r2SCAN+rVV10 run on K₂UGeTe₄ (#10) finished: unit cell volume (8 atoms) = 277.0 Å³